First-principles data

Task: estimate the r2SCAN result for ordered Mg₀.₅Zn₀.₅Zr (No. 99).
Answer: N(EF) 0.70 per eV per atom

Q: What does r2SCAN+rVV10 give for VMoSe2S2 (P-6m2)?
A: The N(EF) is 0.21 per eV per atom.

Q: What does r2SCAN give for the Y-Sc-Mg compound YSc₂Mg₉ (No. 166)?
A: The N(EF) is 0.77 per eV per atom.

Q: What does r2SCAN give for BaMgAgGe2 (I-4m2)?
A: The N(EF) is 0.26 per eV per atom.